Calculated properties

When K$_2$GeAs$_2$O$_6$ (R$\bar{3}$m) is calculated with HSE06, the theoretical least direct gap is 4.65 eV and the density is 4.23 g/cm³. We ran r2SCAN on CaSiF6 (#225) and found that its theoretical least direct gap is 8.33 eV. We ran r2SCAN+rVV10 on the cesium barium sulfide Cs$_2$BaS$_2$ (Ibam) and found that its theoretical least direct gap is 2.72 eV. When the indium protactinium oxide InPaO$_4$ (I4$_1$/amd) is calculated with HSE06, the theoretical least direct gap is 3.91 eV. We ran r2SCAN+U on TlMnO(PO4) (Pnma) and found that its theoretical least direct gap is 1.57 eV. When Pr2Sn2O7 (Fd-3m) is calculated with HSE06 (remark: 4f levels left out), the theoretical least direct gap is 4.39 eV and the theoretical band gap with spin-orbit coupling is 4.38 eV. We ran HSE06 on Rb$_2$AgSbCl$_6$ (Fm$\bar{3}$m) and found that its theoretical least direct gap is 3.25 eV. We ran HSE06 on BeCO$_3$ (Ama2) and found that its theoretical least direct gap is 8.06 eV and its density is 2.21 g/cm³. When AgAuH$_2$S$_2$ (P2/c) is calculated with HSE06, the theoretical least direct gap is 3.35 eV. We ran HSE06 on the rubidium palladium gold oxide Rb$_3$PdAuO$_4$ (Cmcm) and found that its theoretical least direct gap is 3.36 eV. We ran HSE06 on As$_2$P$_2$S$_4$ (P2$_1$/c) and found that its theoretical least direct gap is 2.93 eV. We ran HSE06 on ScNbN$_2$Br$_2$ (P2/c) and found that its theoretical least direct gap is 2.47 eV.